formula & symmetry & functional & result \\
\hline
Cs3CuCd2Br9 & P-3m1 & r²SCAN+rVV10 & distance to the convex hull 36 meV atom⁻¹; crystal binding energy relative to isolated atoms 2.83 eV/atom; DOS(E_F) 0.14 per eV per atom; band-structure Sommerfeld coefficient γ_band 5.1 mJ/(mol K²); D_calc 4.98 g/cm^3 \\
HoNiGe & Pnma & DFT-r2SCAN & distance to the convex hull 0.0 meV atom⁻¹; DOS(E_F) 0.54 per eV per atom; band-structure Sommerfeld coefficient γ_band 3.78 mJ/(mol K²); D_calc 9.50 g/cm^3 \\